{"compound": "HgS2O7", "space_group": "P21/c", "method": "r2SCAN", "occupation n_5d per Hg atom": 9.9, "mean energy of the filled mercury 5d states measured from the valence band edge [eV]": -4.25, "occupation n_3p per S atom": 1.3, "mean energy of the filled sulfur 3p states measured from the valence band edge [eV]": -6.48, "occupation n_2p per O atom": 4.9, "mean energy of the filled oxygen 2p states measured from the valence band edge [eV]": -3.15}
{"compound": "K2Pt(H2O2)(CN)4", "space_group": "C2/c", "method": "r2SCAN", "occupation n_2p per O atom": 4.4, "mean energy of the filled oxygen 2p states measured from the valence band edge [eV]": -4.91, "occupation n_2p per N atom": 3.6, "mean energy of the filled nitrogen 2p states measured from the valence band edge [eV]": -3.81, "occupation n_1s per H atom": 0.3, "mean energy of the filled hydrogen 1s states measured from the valence band edge [eV]": -7.85}
{"compound": "CeCaK2Te4", "space_group": "#10", "method": "r2SCAN+rVV10", "occupation n_3p per K atom": 6.0, "mean energy of the filled potassium 3p states measured from the valence band edge [eV]": -13.41, "occupation n_5d per Ce atom": 2.1, "occupation n_4f per Ce atom": 1.1, "mean energy of the filled cerium 4f states measured from the valence band edge [eV]": -0.58, "occupation n_5s per Te atom": 1.8}
{"compound": "KH3FPO4", "space_group": "#14", "method": "r2SCAN", "occupation n_2p per O atom": 5.0, "mean energy of the filled oxygen 2p states measured from the valence band edge [eV]": -2.54, "occupation n_2p per F atom": 5.7, "mean energy of the filled fluorine 2p states measured from the valence band edge [eV]": -2.57}